First-principles data

YScCu3 (Cmcm) by r²SCAN => orbital-resolved DOS at E_F for Y 4d (eV⁻¹ per Y atom) 0.88, orbital-resolved DOS at E_F for Sc 3d (eV⁻¹ per Sc atom) 1.23, orbital-resolved DOS at E_F for Cu 3d (eV⁻¹ per Cu atom) 0.074
monoclinic gallium(III) selenide, +1.5% biaxial strain parallel to (010) by r²SCAN => maximum distance from Se to its first-shell neighbors 2.488 Å, out-of-plane strain ε_⊥ for the (010) orientation -0.764 %
orthorhombic Sr₃AgGa₂ (Cmmm) by r²SCAN => C11 62.0 GPa, C12 11.5 GPa, C13 24.4 GPa, C22 61.9 GPa, C23 22.5 GPa, C33 52.7 GPa
hcp gadolinium by r²SCAN => average QTAIM atomic volume of Gd 33.9 Å^3